Calculated properties

Crystal & Space group & Case & Method & Result \\
\hline
Tl2InTaSe4 & #121 & temperature: 300 & Boltzmann equation in r²SCAN+rVV10 & mean width of the phonons, as a share of their frequency, at 300 K by the Boltzmann equation in r2SCAN 15.83 % \\
delafossite CuAlO2 & #166 & temperature: 300 & Boltzmann equation in r²SCAN & mean width of the phonons, as a share of their frequency, at 300 K by the Boltzmann equation in r2SCAN 1.74 %; share of the lattice thermal conductivity that is tunnelling between modes at 300 K by the Boltzmann equation in r2SCAN 0.25 % \\
SrLaFe9Pt3InSb36 & #143 & temperature: 300 & Boltzmann equation in r²SCAN & mean width of the phonons, as a share of their frequency, at 300 K by the Boltzmann equation in r2SCAN 1.50 % \\
delafossite CuScO2 & R-3m & temperature: 300 & Boltzmann equation in r²SCAN & mean width of the phonons, as a share of their frequency, at 300 K by the Boltzmann equation in r2SCAN 1.72 %; share of the lattice thermal conductivity that is tunnelling between modes at 300 K by the Boltzmann equation in r2SCAN 0.66 % \\
stannite Ag2CdGeSe4 & - & - & Boltzmann equation in r²SCAN & mean width of the phonons, as a share of their frequency, at 300 K by the Boltzmann equation in r2SCAN 8.48 % \\